Simulation summary

| formula | symmetry | system | method | remark | result |
|---|---|---|---|---|---|
| PdAu5 | Cmmm | - | DFT (r2SCAN) | - | G-modulus 25.1 GPa; E 71.6 GPa; Poisson ratio (ν) 0.42; mass density 17.7 g/cm3; hydrostatic bulk modulus 158 GPa; A^U 1.1 |
| Pmmn ruthenium diboride (001)/P212121 barium germanate (001) | - | - | r²SCAN+rVV10 | this method failed a lab check: work of separation | interface separation energy 1.74 J m-2 |
| Li3GaP2 | Ibam | - | DFT (r2SCAN) | - | average Bader volume per Li atom 3.8 Å³; average Bader volume per Ga atom 14.7 Å³; average Bader volume per P atom 36.3 Å³ |
| Ag2Au2Zn | Cmc21 | - | DFT (r2SCAN) | - | bare Drude plasma energy 6.57 eV; minimum unscreened plasma energy over polarizations 6.01 eV; LSPR quality factor −ε′/ε″ (λ = 633 nm) 2.0; solar energy absorption of an opaque layer 20 %; visible light transmission (VLT) through a 10 nm film 36 %; width of the photon-energy range with hyperbolic dispersion 0.00 eV |
| LaMn4Ge6 | Cm | - | DFT (r2SCAN) | - | electronic DOS at the Fermi energy 0.35 per eV per atom |
| KNa4H5 | C2/m | - | hybrid DFT (HSE06) | - | calculated Eg^dir 4.52 eV; calculated band-gap energy (incl. SOC) 4.50 eV |
| Sc5Se2 | C2/c | - | DFT (r2SCAN) | - | reflectance at 450 nm 36 %; reflectance at 550 nm 44 %; reflectance at 633 nm 47 %; reflectance at 650 nm 47 % |
| Hf4AlSi | I422 | - | DFT (r2SCAN) | - | absorptive part ε2 of the interband dielectric function averaged from 800 to 2500 nm 30 |
| Pm-3m SrMg(110)/P63/mmc molybdenum disulfide (0001) | - | - | r²SCAN+rVV10 | this method failed a lab check: work of separation | interface separation energy 0.912 J m-2 |
| NaCoAsCl6 | P312 | - | r²SCAN+U | - | E_form -1.13 eV per atom |
| Sr3Cu2Cd2Sb4 | P-3m1 | 121Sb Mössbauer spectrum | r²SCAN+rVV10 | - | mean IS (vs. InSb) 1.46 mm/s |
| I4mm BST50(100) [perovskite (110)]/R3c BiAlO3(11-20) | - | - | r²SCAN+rVV10 | - | minimum distance across the interface d_min 1.86 Å |